Simulation summary

Ba4SnP (P4/mmm, No. 123) was studied in MS1, where its theoretical band gap equals 0.00 eV. Within HSE06, Be2Mg2SeTe3 (P-4m2) (on the lattice of Be2Mg2STe3) is found to have a theoretical band gap of 2.71 eV. Within HSE06, Fe2IrRh3Pt3 (Cm, No. 8) (+1.5% equibiaxial strain in (010), other strain components zero) (remark: not the ground state) is found to have a theoretical band gap of 0.00 eV. Within r2SCAN, Y2HfCu4Ge4 (Immm) is found to have a theoretical band gap of 0.00 eV.